r²SCAN+rVV10 predicts that NiTe$_3$ (R-3c, No. 167) has a unit-cell volume (hexagonal axes) of 567.1 Å³ and a number of atoms in the cell of 24.

PBEsol predicts that Cr$_3$RuAs$_4$ (P2/m, No. 10) has a unit-cell volume of 124.2 Å³ and a number of atoms in the cell of 8.

HSEsol gives CaAl$_2$O$_4$ (P2$_1$, No. 4) a conventional cell volume (Z = 4) of 350.8 Å³.

PBE gives Mg$_3$CdZn$_2$Te$_6$ (Pm, No. 6) a conventional cell volume of 397.2 Å³ and a number of formula units Z of 1.